Computed values

When Rb2Cu3MgF12 in R-3m is calculated with r²SCAN, the ΔE_f is -2.44 eV per atom.

When ordered Ba0.5Sr0.5Ge in Pmc2_1, no. 26 is calculated with PET-MAD-S 1.6 (machine-learned potential), the ΔE_f is -0.71 eV per atom.